At the DFT-r2SCAN level, Cr2ScAgO8 (space group I-4m2) shows a bulk over shear modulus of 3.50, a longitudinal sound speed of 5.97 km/s, a transverse sound speed of 2.71 km/s, a mean sound speed of 3.06 km/s, a Debye temperature of 394 K and a minimum lattice thermal conductivity of 1.2 W/(m K).
At the DFT-r2SCAN level, Mg6Sr5Ba (space group Cmmm) shows a bulk modulus of 20 GPa.